## CdZn3S4 (P-43m), S vacancy
r2SCAN with HSE06 band edges results
remark: further charges may be stable
transition level ε(+2/0) measured from the VBM: 1.45 eV
transition level ε(+2/0) measured down from the CBM: 1.49 eV
transition level ε(0/−2) measured from the VBM: 2.89 eV
transition level ε(0/−2) measured down from the CBM: 0.05 eV